Simulation summary

| compound | symmetry | case | functional | remark | result |
|---|---|---|---|---|---|
| Ba2TaVO6 | I4/mmm | - | r2SCAN+U | - | average vibrational frequency of the barium atoms 117 1/cm; average vibrational frequency of the tantalum atoms 182 1/cm; average vibrational frequency of the vanadium atoms 284 1/cm; average vibrational frequency of the oxygen atoms 407 1/cm |
| tetragonal CuNiO2 (copper nickel oxide) | I4_1/amd | - | r²SCAN | - | maximum magnetic moment on an individual atom 1.57 μ_B; saturation magnetisation μ_0M_s 0.00 T; ferromagnetic stabilization energy relative to the lowest competing magnetic order -80 meV per magnetic atom |
| Ga2SiSe | I-42d | - | r2SCAN+SOC | - | undoped electrical conductivity over relaxation time at 600 K 2.8e-05 ×10¹⁸ per Ω m s; undoped electrical conductivity over relaxation time at 900 K 0.0044 ×10¹⁸ per Ω m s |
| hexagonal Ag6InBi intermetallic | P-6m2 | - | r²SCAN | - | interband contribution to ε2 at 3 eV 8.3; interband contribution to ε2 at 5 eV 3.9 |
| WAl5 | P6322 | - | HSE06+SOC | - | σa/τ (undoped, 300 K) 390 ×10¹⁸ per Ω m s; σa/τ (undoped, 600 K) 390 ×10¹⁸ per Ω m s; σa/τ (undoped, 900 K) 390 ×10¹⁸ per Ω m s; c-axis electrical conductivity per relaxation time σ/τ of the undoped material at room temperature 320 ×10¹⁸ per Ω m s; c-axis electrical conductivity per relaxation time σ/τ of the undoped material at 600 K 320 ×10¹⁸ per Ω m s; c-axis electrical conductivity per relaxation time σ/τ of the undoped material at 900 K 320 ×10¹⁸ per Ω m s |
| rhombohedral RbGdTeSe | R3m | - | r2SCAN+rVV10 | - | absolute value of the spin moment μS at the Gd site (SOC included) 6.98 μ_B |
| rhombohedral Cd2Mg3S2Te3 | R3m | +2% biaxial strain in the (0001) plane | AM05 | - | lowest ω_opt(Γ) (< 0 if imaginary) 23.24 1/cm |
| La2FeAuC | P4/mmm | - | r²SCAN | - | electron occupation of the 5d subshell per gold atom 9.6; DOS-weighted average of E − EF over occupied Au 5d states -4.85 eV; electron occupation of the 2p subshell per carbon atom 3.4; DOS-weighted average of E − EF over occupied C 2p states -2.65 eV |
| AgMg2InSe4 | I-42m | Ag on Mg's site | HSE06 | - | (0/-1) CTL above the VBM 0.67 eV; (0/-1) CTL below the CBM 1.54 eV |
| trigonal InGeTe3 (10-13) | P-31m | - | r²SCAN | - | surface energy σ 0.11 J/m^2 |
| Sc4SbTe3 | Cmmm | - | r2SCAN+rVV10 | - | R(450 nm) 30 %; R(550 nm) 26 %; R(633 nm) 26 %; R(650 nm) 26 % |
| BaCa2MgPt | P4/mmm | - | r²SCAN | metallic, and in good metals electrons carry most of the heat | K/μ 1.88; longitudinal speed of sound 3.59 km/s; vt 2.00 km/s; vm 2.23 km/s; TD 205 K; glass limit of κ_lat 0.40 W/mK |